First-principles data

monoclinic Ca3Pd4Si2 [C2/m, monoclinic]; r2SCAN meta-GGA; perceptual lightness L* 79; a* 6; CIELAB b* 10; chroma (C*ab) 12